Simulation summary

According to r²SCAN with HSE06 band edges, a H interstitial in monoclinic CdCu2SiSeS3 in Cm (in the growth that favours it most) (remark: further charges may be stable) has an E_form (EF at midgap) of 1.85 eV. At the r²SCAN level, monoclinic Cr3KS5 in C2/m shows a heat capacity per unit mass at constant volume and 298 K of 0.562 J/(g K). At the r²SCAN level, monoclinic C2H7ClN4S in P21/c shows a non-SOC r2SCAN band gap of 3.14 eV. At the MACE-MPA-0 (machine-learned potential) level, tetragonal Al3Ru4Zr in P4/mmm shows a lowest optical phonon frequency at Γ (imaginary shown as negative) of 103.3 1/cm. At the r²SCAN level, rhombohedral Sc8C3O4N in R-3m shows an electronic density of states at the Fermi level N(EF) of 0.13 per eV per atom. According to r²SCAN+rVV10, C12H12N2O2 in C2/c has a N 2p orbital occupancy per atom of 2.4 and a DOS-weighted average of E − E_VBM over occupied N 2p states of -6.99 eV. According to r²SCAN + SOC, PbTe in P63/mmc (remark: The undoped crystal's own electrons and holes change the coefficient by 10 μV/K or more up to 10²⁰ per cm³ at 300 K, up to 10²¹ at 600 K and up to 10²¹ at 900 K, and the second set's often at heavier doping and lower temperature too. Those values hang on the overlap, and on giving electrons and holes the same relaxation time. r2SCAN can close a real gap. HSE06 gives these bands no gap) has an undoped Seebeck coefficient at 300 K in the density-of-states scattering model of -74 μV/K, an undoped Seebeck coefficient at 600 K in the density-of-states scattering model of -54 μV/K and an undoped Seebeck coefficient at 900 K in the density-of-states scattering model of -44 μV/K. According to r²SCAN+rVV10, LuVO4(100) (I41/amd) deposited on Ag2GeS3(100) (Cmc21) has an ideal work of separation (W_sep) of 0.309 J/m^2, a closest atomic contact across the interface of 2.51 Å and an interface dipole of -0.191 eV. At the HSE level, Al in place of Si at the interface of PtSi(001) on Si(001) (0.84×10¹⁴ per cm²) (remark: an idealized interface; the same calculation in r2SCAN failed its lab check) shows a barrier height for electrons (ΦB,n) of 0.85 eV and a hole Schottky barrier height of 0.30 eV. According to r²SCAN+U+rVV10, monoclinic Ti2LiCl6 in C2/m has a Weiss temperature of 611 K. At the r²SCAN level, monoclinic SmLiO2 in P21/c shows a mean phonon frequency ⟨ω⟩ for Li atoms of 430 1/cm, a mean phonon frequency ⟨ω⟩ for Sm atoms of 146 1/cm and a mean phonon frequency ⟨ω⟩ for O atoms of 380 1/cm. At the r²SCAN+rVV10 with HSE06 band edges level, a missing Se atom in 2H-WSe2 shows an E_ZPL (hole capture, initial charge -1) of 1.16 eV, a relaxation energy for hole capture in charge state -1 of 0.12 eV, an average phonon energy ⟨ħω⟩ for hole trapping at a defect of charge -1 of 17 meV, a HR factor S, lower limit (h⁺ capture, charge state -1) of 6.7, a classical NMP hole-capture barrier (initial charge state -1) of 2.36 eV and a peak emission energy Eem for hole capture at charge -1 (if radiative) of 1.05 eV. At the r²SCAN+rVV10 level, CsSnTaS5 in P-1 shows a principal EFG component Vzz at the Ta site of -7.76 ×10²¹ V/m², a Ta quadrupolar asymmetry parameter ηQ of 0.67, a magnitude of the Ta quadrupole coupling constant of 595 MHz and a highest zero-field quadrupole resonance frequency of the Ta nuclei of 122 MHz. According to HSE, hexagonal Ga5O8H in P63mc has a calculated direct band gap of 4.36 eV and a calculated SOC-corrected band gap of 4.35 eV. According to r²SCAN with HSE06 band edges, Zr on La's site in BaLa2O4 in Pnma (site 4c at 0.07 0.25 0.89) (remark: further charges may be stable) has a transition level ε(0/1+) measured from the VBM of 4.53 eV and a donor ionization energy (0/1+) of 0.01 eV. According to r²SCAN, the Si–O complex (Si_B–O_N) in cubic BN in F-43m has a transition level ε(0/2+) measured from the VBM of 3.40 eV.